{"formula": "TiPtAl", "sg": "P63/mmc", "xc": "LAK", "cell volume V (Z = 2) [Å³]": 93.53}
{"formula": "InSnS2Cl", "sg": "Pnma", "xc": "r2SCAN+rVV10", "cell volume V [Å³]": 484.4, "number of formula units Z": 4}
{"formula": "Cd2HgS2Se", "sg": "Cm", "xc": "PBEsol+D3(BJ)", "cell volume V (Z = 2) [Å³]": 300.1}
{"formula": "Fe2B2O5", "sg": "P-1", "xc": "HSEsol", "cell volume V (18 atoms) [Å³]": 176.6}
{"formula": "HfO2", "sg": "Pbcn", "xc": "GGA-PBEsol", "cell volume V [Å³]": 145.8, "number of atoms in the cell": 12}
{"formula": "HfSc2Pt2Ag3", "sg": "Amm2", "xc": "GGA-PBEsol", "cell volume V [Å³]": 293.7, "number of atoms in the cell": 16}
{"formula": "Mn3Fe", "sg": "Immm", "xc": "r²SCAN", "cell volume V (Z = 2) [Å³]": 100.6}
{"formula": "Ag5CuBi2", "sg": "Pm", "xc": "GGA-PBEsol", "cell volume V [Å³]": 152.9, "number of atoms in the cell": 8}
{"formula": "D022 NbAl3", "sg": "I4/mmm", "xc": "DFT-LDA", "cell volume V (Z = 2) [Å³]": 122.9}
{"formula": "MgScN", "sg": "P3m1", "xc": "r²SCAN", "cell volume V (Z = 2) [Å³]": 101.0}
{"formula": "V2IrC", "sg": "R3m", "xc": "GGA-PBEsol", "cell volume V (hexagonal axes, Z = 3) [Å³]": 134.4}
{"formula": "AsOF", "sg": "P2_1", "xc": "rVV10", "cell volume V [Å³]": 99.32, "number of atoms in the cell": 6}
{"formula": "L12 LaSn3", "xc": "MACE-MPA-0 (machine-learned potential)", "cell volume V [Å³]": 110.6, "number of formula units Z": 1, "volume per atom [Å³]": 27.65}
{"formula": "Sn5Te4", "sg": "I4/mmm", "xc": "r²SCAN", "cell volume V [Å³]": 630.7, "number of formula units Z": 2}
{"formula": "Cs2PdP2", "sg": "Cmcm", "xc": "GGA-PBE", "cell volume V [Å³]": 662.0, "number of formula units Z": 4}
{"formula": "K2PbPaS4", "sg": "P2/m", "xc": "r2SCAN+rVV10", "cell volume V (Z = 1) [Å³]": 220.9, "volume per atom [Å³]": 27.61}
{"formula": "Na2GeS3", "sg": "Cmc2_1", "xc": "GGA-PBEsol", "cell volume V (24 atoms) [Å³]": 594.2}
{"formula": "BaCaMg4Sb4", "sg": "Cmme", "xc": "GGA-PBEsol", "cell volume V (40 atoms) [Å³]": 1144}
{"formula": "Pt3HgIn2", "sg": "P4/mmm", "xc": "GGA-PBEsol", "cell volume V (6 atoms) [Å³]": 104.2, "volume per atom [Å³]": 17.37}
{"formula": "Hf2Se", "sg": "P6_3/mmc", "xc": "r²SCAN", "cell volume V [Å³]": 125.3, "number of atoms in the cell": 6}
{"formula": "CsK2MnCl5", "sg": "I4/mcm", "xc": "r2SCAN+U+rVV10", "cell volume V (36 atoms) [Å³]": 1045}
{"formula": "TbAuHg6", "sg": "Fm-3m", "xc": "r²SCAN", "cell volume V [Å³]": 756.5, "number of formula units Z": 4, "volume per atom [Å³]": 23.64}
{"formula": "TiTaGe", "sg": "P4/nmm", "xc": "PET-OMAD-S (machine-learned potential)", "cell volume V (Z = 2) [Å³]": 100.4}
{"formula": "double perovskite NaK2GaF6", "xc": "r²SCAN", "cell volume V [Å³]": 554.5, "number of atoms in the cell": 40}